Within r²SCAN, V₄SiSe₈ (space group F-43m) is found to have a volume of the conventional unit cell of 1039 Å³ and a number of formula units Z of 4.
Within EAM (force field), Pt₃Ni₂Au (space group P4/mmm) is found to have a unit-cell volume (Z = 1) of 82.60 Å³.
Within SevenNet-0 (machine-learned potential), Sr2ZrGeS6 (space group P-3m1) is found to have a volume of the unit cell (10 atoms) of 241.8 Å³.
Within r²SCAN, Sc₂Co₃PtAg₂ (space group Fmmm) is found to have a cell volume V (Z = 4) of 482.9 Å³ and a volume per atom of 15.09 Å³.